| Compound | Symmetry | Case | Functional | Remark | Photon energy at which absorption reaches 1 per μm [eV] |
|---|---|---|---|---|---|
| UAgS3 | Pnma, No. 62 | - | r²SCAN with independent particles and HSE06's gap, where absorption reaches 1 per μm | by direct transitions alone, 0.13 eV above the indirect gap | 1.67 |
| normal spinel magnesium aluminate | - | gap: HSE06, wavelength: 589, thickness: 500 | r²SCAN with independent particles and HSE06's gap, where absorption reaches 1 per μm | - | 7.39 |
| AgIrF7 | Pnma | gap: own, wavelength: 589, thickness: 500 | r²SCAN with independent particles and r²SCAN0's gap, where absorption reaches 1 per μm | by direct transitions alone, 0.03 eV above the indirect gap | 3.13 |